Calculations on trigonal Cl6KPuSc in #163 with r2SCAN+rVV10 shifted to the HSE06 gap yield a photon energy at which the direct absorption coefficient reaches 10 μm⁻¹ of 1.13 eV and a η_max of an ideal 0.5 μm thick solar cell (direct transitions only) of 24.3 %.